Simulation summary

Calculations on Sr₄NiTaO₈ (Cmmm) with r2SCAN+U yield a Ni 3d electron count per atom (filled states) of 8.0, a centroid of the occupied Ni 3d PDOS (E_VBM = 0) of -3.57 eV, a Ta 5d electron count per atom (filled states) of 2.4, a centroid of the occupied Ta 5d PDOS (E_VBM = 0) of -4.40 eV, an O 2p electron count per atom (filled states) of 5.2 and a centroid of the occupied O 2p PDOS (E_VBM = 0) of -2.62 eV.
With r²SCAN, we obtain for La₂Y₉Sc (P4/mmm) a La 5d electron count per atom (filled states) of 2.6, an occupied La 5d band center relative to the Fermi level of -1.08 eV, a La 4f electron count per atom (filled states) of 0.1, an occupied La 4f band center relative to the Fermi level of -0.62 eV, an Y 4d electron count per atom (filled states) of 2.0 and an occupied Y 4d band center relative to the Fermi level of -0.93 eV.
Calculations on HfCo₆Zn₅ (Cmmm) with r²SCAN yield a Hf 5d electron count per atom (filled states) of 3.6, an occupied Hf 5d band center relative to the Fermi level of -2.56 eV, a Co 3d electron count per atom (filled states) of 8.0, an occupied Co 3d band center relative to the Fermi level of -1.86 eV, a Zn 3d electron count per atom (filled states) of 9.9 and an occupied Zn 3d band center relative to the Fermi level of -7.17 eV.
With r²SCAN, we obtain for La₃Rh₄Ge₄ (Immm) a La 5d electron count per atom (filled states) of 2.0, an occupied La 5d band center relative to the Fermi level of -2.57 eV, a La 4f electron count per atom (filled states) of 0.2, an occupied La 4f band center relative to the Fermi level of -1.73 eV, a Rh 4d electron count per atom (filled states) of 8.4 and an occupied Rh 4d band center relative to the Fermi level of -2.61 eV.
With r2SCAN+rVV10, we obtain for CsLaZnTe₃ (Cmcm) a Cs 5p electron count per atom (filled states) of 6.0, a centroid of the occupied Cs 5p PDOS (E_VBM = 0) of -8.20 eV, a La 5d electron count per atom (filled states) of 1.9, a La 4f electron count per atom (filled states) of 0.2, a centroid of the occupied La 4f PDOS (E_VBM = 0) of -0.82 eV and a Zn 3d electron count per atom (filled states) of 10.
With r²SCAN, we obtain for RbNa2TaO4 (I-42m) a Rb 4p electron count per atom (filled states) of 6.0, a centroid of the occupied Rb 4p PDOS (E_VBM = 0) of -8.46 eV, a Ta 5d electron count per atom (filled states) of 2.6, a centroid of the occupied Ta 5d PDOS (E_VBM = 0) of -2.14 eV, an O 2p electron count per atom (filled states) of 5.0 and a centroid of the occupied O 2p PDOS (E_VBM = 0) of -1.09 eV.
With r²SCAN, we obtain for RbSb(SO₄)₂ (R32) a Rb 4p electron count per atom (filled states) of 6.0, a centroid of the occupied Rb 4p PDOS (E_VBM = 0) of -8.39 eV, a Sb 5s electron count per atom (filled states) of 1.9, a centroid of the occupied Sb 5s PDOS (E_VBM = 0) of -5.98 eV, a Sb 5p electron count per atom (filled states) of 1.2 and a centroid of the occupied Sb 5p PDOS (E_VBM = 0) of -5.93 eV.
Calculations on C₁₂H₁₄Cl₂N₂Zn (C2/c) with r2SCAN+rVV10 yield a C 2p electron count per atom (filled states) of 2.9, a centroid of the occupied C 2p PDOS (E_VBM = 0) of -4.42 eV, a Cl 3p electron count per atom (filled states) of 5.7 and a centroid of the occupied Cl 3p PDOS (E_VBM = 0) of -1.92 eV.
Calculations on Cu6Au3Ge (P21/m) with r²SCAN yield a Cu 3d electron count per atom (filled states) of 9.8, an occupied Cu 3d band center relative to the Fermi level of -2.85 eV, an Au 5d electron count per atom (filled states) of 9.7, an occupied Au 5d band center relative to the Fermi level of -4.98 eV, a Ge 4s electron count per atom (filled states) of 1.6 and an occupied Ge 4s band center relative to the Fermi level of -8.72 eV.
With r²SCAN, we obtain for Ba₂CaPd₄Ge₃ (P4̄m2) a Ge 4p electron count per atom (filled states) of 3.2 and an occupied Ge 4p band center relative to the Fermi level of -2.52 eV.
Calculations on LiBi₄Nb₃O₁₄ (C2/c) with r²SCAN yield an O 2p electron count per atom (filled states) of 4.9 and a centroid of the occupied O 2p PDOS (E_VBM = 0) of -2.56 eV.
Calculations on BaPdIn (C2/m) with r²SCAN yield a Ba 5p electron count per atom (filled states) of 6.0, an occupied Ba 5p band center relative to the Fermi level of -13.88 eV, a Pd 4d electron count per atom (filled states) of 9.5, an occupied Pd 4d band center relative to the Fermi level of -2.84 eV, an In 5s electron count per atom (filled states) of 1.5 and an occupied In 5s band center relative to the Fermi level of -5.27 eV.
Calculations on Na4LaNp3Se8 (R-3m) with r2SCAN+rVV10 yield a Se 4p electron count per atom (filled states) of 4.7 and a centroid of the occupied Se 4p PDOS (E_VBM = 0) of -2.86 eV.
Calculations on Mg₃Rh₄Ge (I4/mmm) with r²SCAN yield a Rh 4d electron count per atom (filled states) of 8.7, an occupied Rh 4d band center relative to the Fermi level of -2.19 eV, a Ge 4s electron count per atom (filled states) of 1.4, an occupied Ge 4s band center relative to the Fermi level of -9.47 eV, a Ge 4p electron count per atom (filled states) of 2.9 and an occupied Ge 4p band center relative to the Fermi level of -4.15 eV.
With r²SCAN, we obtain for Co₈Ir (I4/mmm) a Co 3d electron count per atom (filled states) of 7.7, an occupied Co 3d band center relative to the Fermi level of -2.95 eV, an Ir 5d electron count per atom (filled states) of 8.1 and an occupied Ir 5d band center relative to the Fermi level of -3.67 eV.
With r²SCAN, we obtain for AmIrIn (P6̄2m) an In 5s electron count per atom (filled states) of 1.0, an occupied In 5s band center relative to the Fermi level of -5.98 eV, an In 5p electron count per atom (filled states) of 1.8 and an occupied In 5p band center relative to the Fermi level of -3.02 eV.
With r2SCAN+rVV10, we obtain for C₆H₄Br₂O₂S (Cc) a C 2p electron count per atom (filled states) of 2.5, a centroid of the occupied C 2p PDOS (E_VBM = 0) of -5.74 eV, a H 1s electron count per atom (filled states) of 0.7, a centroid of the occupied H 1s PDOS (E_VBM = 0) of -6.02 eV, an O 2p electron count per atom (filled states) of 4.3 and a centroid of the occupied O 2p PDOS (E_VBM = 0) of -5.29 eV.
With r2SCAN+rVV10, we obtain for Rb₄Ru₂OCl₁₀ (I4/mmm) a Cl 3p electron count per atom (filled states) of 5.5 and a centroid of the occupied Cl 3p PDOS (E_VBM = 0) of -2.28 eV.
Calculations on Ni₁₀Sn₅P₃ (P1̄) with r²SCAN yield a Ni 3d electron count per atom (filled states) of 8.9, an occupied Ni 3d band center relative to the Fermi level of -2.38 eV, a Sn 5s electron count per atom (filled states) of 1.5, an occupied Sn 5s band center relative to the Fermi level of -7.93 eV, a Sn 5p electron count per atom (filled states) of 2.8 and an occupied Sn 5p band center relative to the Fermi level of -3.89 eV.
Calculations on Hf₂Co₂Pt₂ZnAl (P4̄m2) with r²SCAN yield a Hf 5d electron count per atom (filled states) of 3.3, an occupied Hf 5d band center relative to the Fermi level of -3.23 eV, a Co 3d electron count per atom (filled states) of 7.8, an occupied Co 3d band center relative to the Fermi level of -2.40 eV, a Pt 5d electron count per atom (filled states) of 8.9 and an occupied Pt 5d band center relative to the Fermi level of -4.48 eV.
With r²SCAN, we obtain for Pu2TcPt3Si4 (P-4m2) a Pt 5d electron count per atom (filled states) of 8.9, an occupied Pt 5d band center relative to the Fermi level of -4.59 eV, a Si 3p electron count per atom (filled states) of 2.7 and an occupied Si 3p band center relative to the Fermi level of -3.99 eV.
Calculations on C₁₄H₁₅NO₂ (Aea2) with r2SCAN+rVV10 yield a C 2p electron count per atom (filled states) of 2.8, a centroid of the occupied C 2p PDOS (E_VBM = 0) of -5.79 eV, a H 1s electron count per atom (filled states) of 0.7, a centroid of the occupied H 1s PDOS (E_VBM = 0) of -6.55 eV, an O 2p electron count per atom (filled states) of 4.2 and a centroid of the occupied O 2p PDOS (E_VBM = 0) of -5.39 eV.
Calculations on Fr₂LiEuCl₆ (Fm3̄m) with r2SCAN+rVV10 yield a Eu 5d electron count per atom (filled states) of 1.8, a Eu 4f electron count per atom (filled states) of 6.3, a centroid of the occupied Eu 4f PDOS (E_VBM = 0) of -1.02 eV, a Cl 3p electron count per atom (filled states) of 5.6 and a centroid of the occupied Cl 3p PDOS (E_VBM = 0) of -1.17 eV.
Calculations on CsAgYBr₅ (C2/c) with r2SCAN+rVV10 yield a Cs 5p electron count per atom (filled states) of 6.0, a centroid of the occupied Cs 5p PDOS (E_VBM = 0) of -6.96 eV, an Ag 4d electron count per atom (filled states) of 9.9, a centroid of the occupied Ag 4d PDOS (E_VBM = 0) of -1.90 eV, an Y 4d electron count per atom (filled states) of 1.7 and a Br 4p electron count per atom (filled states) of 5.5.